Computed values

## Ni3Zn2O8 in R-3m
r2SCAN+U results
net moment per formula unit: 0.00 μB

## Mo4MnK4O15 in P-3
r2SCAN+U results
magnetic moment: 0.00 μB/formula unit

## Na3SbNi2O6 in C2/m
r²SCAN results
remark: other calculations of this phase find no net moment
magnetic moment: 4.00 μB per formula unit

## Ba6AsN3 in P63/m
r²SCAN results
magnetic moment per formula unit: 0.00 μB

## La2ScFeO6 in P-6m2
r2SCAN+rVV10 results
remark: not the ground state
magnetic moment per formula unit: 5.0 μB

## Ni2Ti2GeSi in Pmc21
PBE results
net magnetic moment: 0.00 μB per formula unit

## rock-salt uranium monoxide
revPBE+D3 results
remark: in its own antiferromagnetic order
total spin moment per formula unit: 0.00 μB

## Os3Hf2LiSi3 in Amm2
PBEsol results
total spin moment: 0.00 μB/formula unit

## Co4Ni in Immm
LDA results
total spin moment: 7.01 μB/formula unit

## Cu6Mn3Ge4 in P6/mmm
r²SCAN results
total magnetic moment: 3.88 μB/formula unit

## Co3Fe3Ni in Fmm2
PBEsol results
remark: another spin order may be lower
total magnetic moment: 13.49 μB per formula unit

## CoCuAl in P21/m
PBEsol+SOC results
remark: another spin order may be lower
total magnetic moment: 1.36 μB per formula unit

## Gd2Ir11B7 in Pm
r²SCAN results
net magnetic moment: 0.00 μB/formula unit

## Ti3HfMg4N8 in R-3m
r2SCAN+rVV10 results
total spin moment per formula unit: 0.00 μB

## FeVO4H in Cc
r2SCAN+U results
net moment: 0.00 μB/formula unit

## AuCoY2 in P4/mmm
r²SCAN results
magnetic moment: 0.00 μB/formula unit